First-principles data

PBE run on L11 NiCu finished: conventional cell volume (hexagonal axes) = 68.01 Å³, number of atoms in the cell = 6
MACE-MPA-0 (machine-learned potential) run on K2H6SiO6 (space group R-3) finished: conventional cell volume (hexagonal axes) = 458.7 Å³, number of atoms in the cell = 45
optB88-vdW run on RuPt (space group P4/mmm) finished: conventional cell volume (Z = 1) = 29.65 Å³
r2SCAN+D3(BJ)-ATM run on SrIn (space group Cmcm) finished: conventional cell volume (Z = 4) = 276.7 Å³
r2SCAN+rVV10 run on Ni3GeTe2 (space group P63/mmc) finished: conventional cell volume = 216.5 Å³, number of formula units Z = 2
r²SCAN run on AgReO4 (silver(I) perrhenate) (space group I41/a) finished: conventional cell volume (Z = 4) = 333.6 Å³
r²SCAN run on LuNpPO (space group Pmc21) finished: conventional cell volume = 181.0 Å³, number of atoms in the cell = 8
r2SCAN+rVV10 run on SrLaCrGeO6 (space group F-43m) finished: conventional cell volume (Z = 4) = 451.6 Å³
PBE run on Zr2Al3C4 (space group P63/mmc) finished: conventional cell volume = 217.7 Å³, number of formula units Z = 2
optB86b-vdW run on IrSF (space group P3m1) finished: conventional cell volume (3 atoms) = 46.49 Å³, volume per atom = 15.50 Å³
LAK run on SrPbTi2O6 (space group P4/mmm) finished: conventional cell volume (Z = 1) = 123.9 Å³
r2SCAN+D4 run on HfTeO4 (space group P21/c) finished: conventional cell volume = 300.5 Å³, number of formula units Z = 4
r²SCAN run on Ca4ScMg5 (space group P4/mmm) finished: conventional cell volume (Z = 1) = 295.3 Å³
PET-MAD-S 1.6+D3(BJ) (machine-learned potential) run on C2H6Hg (space group P21/c) finished: conventional cell volume (36 atoms) = 382.9 Å³, volume per atom = 10.64 Å³
r2SCAN+D3(BJ)-ATM run on C10H10Cl2HgN6O2 (space group P-1) finished: conventional cell volume (Z = 1) = 341.9 Å³, volume per atom = 11.03 Å³
PBE+U run on Gd2Y2Fe3C6 (space group R-3m) finished: conventional cell volume (hexagonal axes, Z = 3) = 573.3 Å³
r2SCAN+SOC run on Ti3Pd4Si4 (space group Immm) finished: conventional cell volume = 329.4 Å³, number of formula units Z = 2
PBE run on PbZrO3 (lead(II) zirconate) (space group I4/m) finished: conventional cell volume = 723.6 Å³, number of atoms in the cell = 40
PBEsol run on Ir4PtCu (space group Amm2) finished: conventional cell volume (12 atoms) = 166.8 Å³
r²SCAN run on BaNdAlO4 (space group I4mm) finished: conventional cell volume (Z = 2) = 185.8 Å³
PET-MAD-S 1.6 (machine-learned potential) run on Zr3Sc (space group Pm-3m) finished: conventional cell volume = 94.87 Å³, number of formula units Z = 1
revPBE run on AlBAs2 (space group P-4m2) finished: conventional cell volume = 75.36 Å³, number of atoms in the cell = 4, volume per atom = 18.84 Å³
r²SCAN run on HfNbCr4 (space group F-43m) finished: conventional cell volume = 340.1 Å³, number of formula units Z = 4
SevenNet-l3i5 (machine-learned potential) run on Ga4As3Sb (space group Cm) finished: conventional cell volume = 403.8 Å³, number of atoms in the cell = 16
PBEsol run on alpha-quartz germanium(IV) oxide finished: conventional cell volume = 122.6 Å³, number of formula units Z = 3
GFN1-xTB (tight binding) run on anatase titanium(IV) oxide (space group I41/amd) finished: conventional cell volume = 122.1 Å³, number of formula units Z = 4
r2SCAN+SOC run on LaS2 (lanthanum disulphide) (space group Immm) finished: conventional cell volume = 320.2 Å³, number of atoms in the cell = 12
LDA run on In3PAs2 (space group Imm2) finished: conventional cell volume = 322.6 Å³, number of formula units Z = 2
PBE run on YScAlN3 (space group C2/m) finished: conventional cell volume (Z = 4) = 278.7 Å³
vdW-DF-cx run on TiSi3C4 (space group R3m) finished: conventional cell volume (hexagonal axes) = 268.5 Å³, number of atoms in the cell = 24
revTPSS run on CaTiNbIr2 (space group I-4m2) finished: conventional cell volume (Z = 2) = 198.1 Å³
mBEEF run on In4NPAs2 (space group P-42m) finished: conventional cell volume = 193.7 Å³, number of atoms in the cell = 8